* orthorhombic Ce3ZnS6 (Cmc2_1, no. 36): r2SCAN saturation magnetisation μ_0M_s 0.095 T, electron spin polarisation at εF 100 %
* Ba3TlBr (P21/m): r²SCAN+rVV10 saturation magnetisation μ_0M_s 0.024 T, electron spin polarisation at εF 52 %
* tetragonal SrLa3Zn4 (P4/mmm, no. 123): r2SCAN saturation magnetisation μ_0M_s 0.015 T, electron spin polarisation at εF -3 %
* monoclinic KVBrCl6 (C2, no. 5): r²SCAN+rVV10 saturation magnetisation μ_0M_s 0.045 T